DFT results

Compound, Symmetry, System, Theory, Moment within spheres of topmost atoms (Co) [μB]
NiAs-type CoSe (10-10), P6_3/mmc, terminated by Se over 2 Co, r2SCAN, 1.75